Simulation summary

Ta3Sn on ZnS(110)
functional: r²SCAN
interface energy per unit area: 0.56 J m⁻²

trigonal Au2BaGa2Sr (P-3m1)
functional: r²SCAN
partial DOS of Ba 5d states at E_F per eV and Ba atom: 0.73
partial DOS of Sr 4d states at E_F per eV and Sr atom: 0.53
partial DOS of Au 5d states at E_F per eV and Au atom: 0.14
partial DOS of Ga 4s states at E_F per eV and Ga atom: 0.043
partial DOS of Ga 4p states at E_F per eV and Ga atom: 1.39

orthorhombic Cu4NiSn (Pmmn)
functional: r²SCAN
main component V_zz of the EFG tensor at Ni: 3.66 ×10²¹ V/m²
electric field gradient asymmetry η at the nickel nucleus: 0.25
Ni NQCC (absolute value): 14.3 MHz
highest Ni NQR frequency: 7.24 MHz
main component V_zz of the EFG tensor at Sn: -6.21 ×10²¹ V/m²
electric field gradient asymmetry η at the tin nucleus: 0.40

(10-10) rhombohedral AuRh4Ti3 surface (R-3m), t_film = 3.8 Å
functional: WC
DOS near E_F (about ±0.2 eV): 0.786 states/eV per atom

Y6InGe2Se3 (C2/m)
functional: r2SCAN+rVV10
main component V_zz of the EFG tensor at In: -19.8 ×10²¹ V/m²
electric field gradient asymmetry η at the indium nucleus: 0.08
In NQCC (absolute value): 369 MHz
highest In NQR frequency: 61.4 MHz
main component V_zz of the EFG tensor at Ge: 3.41 ×10²¹ V/m²
electric field gradient asymmetry η at the germanium nucleus: 0.15

tetragonal BaIrZr (P4/nmm)
functional: r²SCAN
interband ε_2 at 3 eV: 11
interband ε_2 at 5 eV: 8.6

orthorhombic Ba4PtSr (Cmcm)
functional: r²SCAN
net spin magnetisation including spin-orbit coupling: 0.31 μB per formula unit

tetragonal As4Mg2SiSn (I-4), vanadium-for-Sn substitution, at the chemical potential limit most favorable to the defect
functional: r2SCAN+rVV10 with HSE06 band edges
E_f(q = +1, E_F = E_VBM): 1.41 eV
E_f(q = 0, E_F = E_VBM): 1.56 eV
E_f(q = -1, E_F = E_VBM): 2.40 eV
E_f(q = -2, E_F = E_VBM): 4.60 eV